Computed values

crystal  space group  system  theory  result  experimental value
tetragonal MgCu2SnTe4  I-42m, tetragonal  -  AK13  calculated band gap 0.57 eV  -
ferroelectric LiTaO3  R3c, rhombohedral  -  rVV10  formation energy -2.91 eV per atom  formation enthalpy = -1419.2 kJ/mol (hexagonal, 298 K)
tetragonal SrLa3Co8P8  P4/mmm, tetragonal  -  r2SCAN  elastic constant (C11) 230 GPa; elastic constant (C12) 35.3 GPa; elastic constant (C13) 92.5 GPa; elastic constant (C33) 122 GPa; elastic constant (C44) 64.7 GPa; elastic constant (C66) 72.6 GPa  -
tetragonal Ca2Cu4Si3P  P4mm, tetragonal  -  r2SCAN  plasma frequency 4.82 eV; rms Fermi velocity 7.35 ×10⁵ m/s; resistivity times mean free path 16.3 ×10⁻¹⁶ Ω m²; lowest plasma frequency 4.06 eV; highest plasma frequency 5.16 eV; resistivity times mean free path along best axis 14.8 ×10⁻¹⁶ Ω m²  -
Au (100)/1L InSe junction  -  -  r2SCAN+rVV10  unrelaxed work of separation 0.580 J/m²; spacing 2.698 Å; work function of the contact 5.149 eV; change of vacuum level on adding the sheet -0.665 eV  -
PdS2 on ZrS2  -  -  r2SCAN+rVV10 with HSE06 band edges  electron barrier from the lower sheet into the upper 0.949 eV  -
monoclinic K3AgF6  P21/c, monoclinic  -  r2SCAN  Curie Weiss temperature -1.2 K  -
hexagonal Cs6AgAuS2  P-6m2, hexagonal  -  r2SCAN  mean electron effective mass 0.59 electron masses  -
tetragonal AgI3O8  I-4, tetragonal  -  r2SCAN  electrons per atom (filled shells, Ag 4d) 9.9; band centre from the valence band top (filled shells, Ag 4d) -0.81 eV; electrons per atom (filled shells, I 5p) 2.2; band centre from the valence band top (filled shells, I 5p) -5.81 eV; electrons per atom (filled shells, O 2p) 4.8; band centre from the valence band top (filled shells, O 2p) -3.19 eV  -
orthorhombic K3AuSn4  Pmmn, orthorhombic  (110) face, terminated by a half-occupied layer of K over K and Sn, from the bulk band edges  HSE06  surface electron affinity 2.13 eV  -
tetragonal GeSiC2  P-4m2, tetragonal  (110) face  r2SCAN+rVV10  surface ionization energy 5.52 eV  -
monoclinic CaNb(PO4)2  C2/m, monoclinic  (11-1) face, terminated by a half-occupied layer of CaO2 over O, from the bulk band edges  HSE06  surface ionization energy 6.34 eV  -
monoclinic Pb3Zn2S2Te3  Cm, monoclinic  (010) face, 8.2 Å thick film  PBEsol  calculated band gap 1.06 eV  -
orthorhombic La3Cu4Sn2Ge2  Immm, orthorhombic  -  r2SCAN  volume 21.2 Å³ per atom  -
trigonal CuMgMnPtSe4  P3m1, trigonal  -  r2SCAN+rVV10  formation energy -0.73 eV per atom  -
trigonal CsNaTcCl6  P-31c, trigonal  -  HSE06  calculated band gap 3.41 eV  -